DFT results

## PbFCl-type BaIF
r2SCAN+rVV10 results
electron effective mass: 0.47 m_e